- Ir2EuAs2 [#129]: r²SCAN+rVV10 work of adhesion to sapphire(0001) (r2SCAN+rVV10) 1.49 J/m²